Simulation summary

GaPSb (Sb fraction 0.8125)–GaAsSb (Sb fraction 0.75) heterointerface, strained to InAs (001)
functional: HSE06 + spin-orbit coupling
electron barrier from the first layer into the second: -0.132 eV
hole barrier from the first layer into the second: -0.006 eV
computed first layer's gap: 0.515 eV
computed second layer's gap: 0.377 eV

Li2SrHgF8 (lithium strontium mercury fluoride) (space group P-1)
functional: hybrid DFT (HSE06)
computed least direct gap: 1.56 eV
computed band gap with spin-orbit coupling: 1.61 eV
computed least direct gap with spin-orbit coupling: 1.63 eV

Ti3Se4 (titanium selenide) (space group P6_3/m)
functional: DFT-PBEsol
volume: 20.8 Å³ per atom

MnN4H8Cl2 (space group C2/m), neutral missing Cl atom (v_Cl), calculated in a cell of 45 atoms
functional: DFT-PBEsol
computed widest gap near the Fermi level: 0.730 eV
computed gap between filled and empty levels: 0.154 eV

La3Ti4Si2N11 (001) surface (space group P4bm)
functional: DFT (r2SCAN)
remark: may be polar
surface energy: 1.62 J/m²

intermetallic PdCu5 (space group Cmmm), Pt on the Cu site (Pt_Cu) (site 1 of 3), 1 out of 30
functional: hybrid DFT (HSE06)
density of states within about 0.4 eV of the Fermi level: 0.230 states/eV per atom

DyNiBi (space group F-43m)
functional: DFT (r2SCAN)
bulk modulus: 90 GPa

AgCu2SbS4 (space group I-42m), Sb vacancy, in the growth that favours it most
functional: r2SCAN with HSE06 band edges
remark: further charges may be stable
formation energy with Fermi level at valence band top (charge +1): 1.00 eV
formation energy with Fermi level at valence band top (charge 0): 1.66 eV
formation energy with Fermi level at valence band top (charge -1): 2.58 eV
formation energy with Fermi level at valence band top (charge -3): 4.71 eV

CTe2 (space group Pbcn)
functional: r2SCAN+D3(BJ)
volume: 34.9 Å³ per atom

RbScS2 (rubidium scandium sulfide) (space group P6_3/mmc)
functional: revM06
computed band gap: 4.37 eV

Mg3MnTe4 (magnesium manganese telluride) (space group P-4m2), (100) face
functional: DFT (r2SCAN)
surface energy: 0.39 J/m²

sapphire (Al2O3), C on the Al site paired with a missing Al atom (C_Al–v_Al)
functional: DFT (r2SCAN)
remark: C_Al–v_Al(-4) may not be converged; v_Al can rearrange into a lower defect
binding energy (positive if they attract) (C_Al(-1) + v_Al(-3) → C_Al–v_Al(-4)): -0.39 eV

Cu2ZnTiS4 (copper zinc titanium sulfide) (space group I-4)
functional: optB88-vdW
volume: 19.4 Å³ per atom

RaMnOsO6 (radium manganese osmium oxide) (space group C2)
functional: r2SCAN+U
mean electron mass: 4.30 electron masses

Sr4PtTi3O12 (space group P4/m), electrons
functional: HSE06 + spin-orbit coupling
highest power factor over relaxation time (with a coefficient of at least 100 microvolt per K, 600 K): 19 ×10¹⁰ W/(m K² s)

MnHfF6 (manganese hafnium fluoride) (space group R-3)
functional: PET-OMat-S (machine-learned potential)
volume: 17.7 Å³ per atom

intermetallic AgCu4Sn (space group F-43m), Sb on the Sn site (Sb_Sn), 1 out of 4
functional: vdW-DF-C09
density of states within about 0.4 eV of the Fermi level: 0.343 states/eV per atom

Li2SrTiO4 (lithium strontium titanium oxide) (space group P3_121)
functional: DFT (r2SCAN)
quadrupole coupling size (Sr): 47.3 MHz
highest NQR line (Sr): 7.55 MHz
field gradient Vzz (Ti): 3.39 ×10²¹ V/m²
field gradient's asymmetry (Ti): 0.54
quadrupole coupling size (Ti): 20.2 MHz
highest NQR line (Ti): 4.20 MHz

Nb8InSb (space group R-3m)
functional: DFT (r2SCAN)
density: 8.69 g/cm³
energy above competing phases: 127 meV/atom
cohesive energy: 5.69 eV/atom
states at Fermi level: 1.00 per eV per atom

Sn3Si4 (tin silicide) (space group R-3m)
functional: DFT (r2SCAN)
energy of formation: 0.15 eV per atom

Ca2Cl3F (space group C2/m), (20-1) surface
functional: band alignment in G0W0 (on r2SCAN's bands)
surface ionisation energy by G0W0 at the most stable face: 9.80 eV
surface electron affinity by G0W0 at the most stable face: 1.43 eV

SiP2O7 (space group P63/m), Al on Si's site, in the growth that favours it most
functional: r2SCAN with HSE06 band edges
remark: further charges may be stable
formation energy with Fermi level at valence band top (charge 0): 1.61 eV
formation energy with Fermi level at valence band top (charge -1): 3.63 eV

stannite Cu2HgGeS4 (space group I-42m), negative charge carriers (e⁻)
functional: HSE06 + spin-orbit coupling
Seebeck coefficient at 900 K (doping 1e+18 per cm³): -408 μV/K
Seebeck coefficient at 900 K (doping 1e+19 per cm³): -222 μV/K
Seebeck coefficient at 900 K (doping 1e+20 per cm³): -98 μV/K

MnInAlS4 (manganese indium aluminum sulfide) (space group I-4)
functional: r2SCAN + spin-orbit coupling
magnetic anisotropy constant: 0.018 MJ/m³
magnetic anisotropy energy: 0.018 meV per magnetic atom